Formula, Space group, System, Functional, Remark, Result, expt.
ZnRhIrSi, No. 216, "(110) face, 6.3 Å film", r2SCAN, -, specific surface energy 1.44 J/m2, -
PtRuTiHfSb2, No. 9, +0.8% uniaxial strain along [010], PBEsol, doubtful, static k value 26.6, -
SnCuF6, No. 15, -, r2SCAN, -, u_rms(Cu) along a at 298 K 0.109 angstrom; square root of the b-axis mean-square displacement of Cu at 298 K 0.092 angstrom; rms displacement of Cu along c at 298 K 0.089 angstrom; u_rms(Sn) along a at 298 K 0.087 angstrom; square root of the b-axis mean-square displacement of Sn at 298 K 0.091 angstrom; rms displacement of Sn along c at 298 K 0.080 angstrom, -
In2BaSe4, No. 70, "point defect Ba_In, site 32h at 0.09 0.3 0.25", r2SCAN+rVV10 with HSE06 band edges, further charges may be stable, zero-phonon energy for electron capture at a centre of charge 0 1.64 eV; relaxation energy for electron capture in charge state 0 0.52 eV; mean phonon energy ħω for electron capture at q = 0 18 meV; lower limit of the Huang-Rhys parameter for electron capture at q = 0 28.2; classical electron capture barrier for charge state 0 0.60 eV; photoluminescence peak energy for radiative recombination of a conduction-band electron with the defect in charge state 0 1.12 eV, -
Ni2ScLa, No. 166, -, r2SCAN, -, imaginary part of the interband dielectric function at 0.5 eV 50; imaginary part of the interband dielectric function at 0.75 eV 35; imaginary part of the interband dielectric function at 1 eV 30; imaginary part of the interband dielectric function at 1.25 eV 26; imaginary part of the interband dielectric function at 1.5 eV 25; imaginary part of the interband dielectric function at 2 eV 23, -
AgTaO3, Pnma, -, r2SCAN, -, electron band mass 0.49 m₀, -
SnAl4Sb2Se, No. 121, -, "derived from AMSET without the carriers' screening of phonons (r2SCAN's bands fitted to HSE06's, with spin-orbit coupling), and from the phonons' Boltzmann equation (r2SCAN+rVV10)", -, "dimensionless figure of merit at 600 K, optimized over hole concentration, with the phonon thermal conductivity scaled from 300 K 0.195", -
Sc2GeO2, No. 139, -, r2SCAN+rVV10, -, mean atomic volume 15.7 Å³/atom, -
Ba3Rh2BiO9, P-3m1, "neutral O vacancy (next to 1 Rh), 30-atom cell", TM, -, calculated occupied-unoccupied gap 0.000 eV, -
LiRb5O2Te, No. 123, -, r2SCAN+rVV10, -, mean atomic volume 32.1 Å³/atom, -
Ca2AlSi, Amm2, -, HSE06, -, density of electronic states g(E) within roughly 0.2 eV on either side of the Fermi level 0.235 states/eV per atom; ⟨vF⟩ 5.564 10⁵ m/s, -
Sc4Tl2O, I4/mmm, -, r2SCAN, -, bulk modulus B 88 GPa, -
YLa3O6, No. 156, -, PBEsol, -, lowest zone-center optical phonon frequency (negative if imaginary) 65.78 cm^-1, -
perovskite CuRbF3, No. 140, -, HSE06, -, ε_inf 2.41; RI 1.55; birefringence Δn 0.036; normal-incidence reflectance below the band gap 0.047; electronic contribution to the polarizability 5.42 Å³ per formula unit, -
Ga2La5Ge, No. 140, -, r2SCAN, -, Js 0.019 T; spin polarization at the Fermi level -13 %, -
Cr3GaZn2Se8, No. 166, -, r2SCAN, -, ΔE to next VB (same spin) 0.00 eV, -
CoTeO4, No. 14, -, "a learned potential, Reuss's bound at 300 K, on a structure that the potential relaxed and DFT didn't", -, Reuss-averaged bulk modulus BR at room temperature (ML potential) 159.4 GPa, -
SrAlO4B, No. 56, holes, r2SCAN+SOC, "The holes are so heavy that they may hop rather than move in bands, which the calculation assumes", maximum S²σ/τ at 600 K 8.6 ×10¹⁰ W/(m K² s); maximum S²σ/τ at 900 K 7.5 ×10¹⁰ W/(m K² s), -
GaInAg2Te4, No. 82, -, "an optimally tuned hybrid (PBE-based, with a spin-orbit correction)", -, calculated difference between the minimum direct gap and the fundamental gap with the optimally tuned hybrid functional 0.00 eV, -
CdCaOTe, No. 186, -, MACE-MPA-0+D3(BJ) (machine-learned potential), without LO-TO splitting, highest-frequency Γ mode without LO–TO splitting 451 cm^-1, -
CrV2S6, No. 162, -, r2SCAN, doubtful: it includes the strain energy of another functional's geometry, alloy formation enthalpy from the P-3m1 parent compounds VS2 and CrS2 0.830 meV per atom, -
Ru in contact with ZnTe(110), -, -, r2SCAN with HSE06 band edges, this method failed a lab check: a barrier's change between two contacts on one III–V crystal; this method failed a lab check: a barrier's change between two nitrides or other such compounds on Si or Ge, Schottky barrier height for electrons 1.33 eV; Schottky barrier height for holes 0.629 eV, -
NbS2, No. 166, -, r2SCAN+D4, -, ΔEf -1.19 eV atom⁻¹, NbS2 (phase not stated): formation enthalpy -1.23 eV/atom (298.15 K)
D03 AlFe3, -, -, r2SCAN, -, imaginary part of the interband dielectric function at 3 eV 14; imaginary part of the interband dielectric function at 5 eV 5.7, -